Computed values

Crystal & Space group & Case & Method & Formation enthalpy [eV] \\
\hline
orthorhombic Sr$_5$Zn$_6$ intermetallic & Cmmm, No. 65 & neutral Zn-site vacancy (V$_{Zn}$) (site 2 of 3), 33-atom host supercell, Sr-rich regime & PET-MAD-S 1.6 (machine-learned potential) & 0.3 \\